BaSrZn2 in P4/mmm; r2SCAN; hyperbolic bandwidth 0.00 eV; average interband ε₂ between 800 and 2500 nm 28
Ag₃ZnIn₂ in C2/c; r2SCAN; hyperbolic bandwidth 0.00 eV; average interband ε₂ between 800 and 2500 nm 56
CaNiAsH2 in P63/mmc; r2SCAN; hyperbolic bandwidth 0.00 eV; average interband ε₂ between 800 and 2500 nm 16
LaYPd₄Al₂ in P6̄m2; r2SCAN; hyperbolic bandwidth 0.00 eV; average interband ε₂ between 800 and 2500 nm 31
CaPd₄Zn₂Al in R3̄m; r2SCAN; hyperbolic bandwidth 0.00 eV; average interband ε₂ between 800 and 2500 nm 25
LaRu₂ in P6₃/mmc; r2SCAN; hyperbolic bandwidth 0.00 eV; average interband ε₂ between 800 and 2500 nm 63
Y3Cu2Au in P4/mmm; r2SCAN; hyperbolic bandwidth 0.00 eV; average interband ε₂ between 800 and 2500 nm 30
Ti₄RhGa₃ in P4/mmm; r2SCAN; hyperbolic bandwidth 0.00 eV; average interband ε₂ between 800 and 2500 nm 41
La₃AgIn₁₂ in P4/mmm; r2SCAN; hyperbolic bandwidth 0.00 eV; average interband ε₂ between 800 and 2500 nm 63
AgTe₂S in Cm; r²SCAN+rVV10; hyperbolic bandwidth 0.10 eV; average interband ε₂ between 800 and 2500 nm 24
ordered In₀.₅Ga₄.₅Sn in P4/mmm; r2SCAN; hyperbolic bandwidth 0.00 eV; average interband ε₂ between 800 and 2500 nm 101
SrMgIn₄ in Immm; r2SCAN; hyperbolic bandwidth 0.00 eV; average interband ε₂ between 800 and 2500 nm 34
La₂AgAu₄Ga₃ in P4̄m2; r2SCAN; hyperbolic bandwidth 0.00 eV; average interband ε₂ between 800 and 2500 nm 38
CaCu₉In₂ in R3̄m; r2SCAN; hyperbolic bandwidth 0.00 eV; average interband ε₂ between 800 and 2500 nm 62
Mg6Cu2Zn in Immm; r2SCAN; hyperbolic bandwidth 0.00 eV; average interband ε₂ between 800 and 2500 nm 77
BaCaRhGa in R3m; r²SCAN+rVV10; hyperbolic bandwidth 0.00 eV; average interband ε₂ between 800 and 2500 nm 34
AuGe₄Te₅ in I4/mmm; r²SCAN+rVV10; hyperbolic bandwidth 0.00 eV; average interband ε₂ between 800 and 2500 nm 82
Mg₃RhPd in Cmcm; r2SCAN; hyperbolic bandwidth 0.00 eV; average interband ε₂ between 800 and 2500 nm 38
Ba3Ag9Al2 in Immm; r2SCAN; hyperbolic bandwidth 0.00 eV; average interband ε₂ between 800 and 2500 nm 35
BaCa₂Rh in Cmcm; r2SCAN; hyperbolic bandwidth 0.00 eV; average interband ε₂ between 800 and 2500 nm 24
NiRh₄CuAl₂ in P4/mmm; r2SCAN; hyperbolic bandwidth 0.00 eV; average interband ε₂ between 800 and 2500 nm 36
BaAuIn₂Sn in Imm2; r2SCAN; hyperbolic bandwidth 0.00 eV; average interband ε₂ between 800 and 2500 nm 34
Nd₃Tl₅ in Cmcm; r2SCAN; hyperbolic bandwidth 0.00 eV; average interband ε₂ between 800 and 2500 nm 39
Mg₃Pd₂PtZn₃ in P6̄2m; r2SCAN; hyperbolic bandwidth 0.00 eV; average interband ε₂ between 800 and 2500 nm 40
Sc6Pd5Ge in Immm; r2SCAN; hyperbolic bandwidth 0.00 eV; average interband ε₂ between 800 and 2500 nm 25
Sc5PdCu4 in P4/mmm; r2SCAN; hyperbolic bandwidth 0.00 eV; average interband ε₂ between 800 and 2500 nm 21
SrGa₂Al₃ in C2/m; r2SCAN; hyperbolic bandwidth 0.00 eV; average interband ε₂ between 800 and 2500 nm 46
Pd₉Ge₂Bi in P4/mmm; r2SCAN; hyperbolic bandwidth 0.00 eV; average interband ε₂ between 800 and 2500 nm 35
LiTl in Cmce; r2SCAN; hyperbolic bandwidth 0.00 eV; average interband ε₂ between 800 and 2500 nm 58
Y7Rh2Te2 in Imm2; r2SCAN; hyperbolic bandwidth 0.00 eV; average interband ε₂ between 800 and 2500 nm 31
CaAl in Cmcm; r2SCAN; hyperbolic bandwidth 0.00 eV; average interband ε₂ between 800 and 2500 nm 26
Hf2Mn2Al in P4/mbm; r2SCAN; hyperbolic bandwidth 0.00 eV; average interband ε₂ between 800 and 2500 nm 36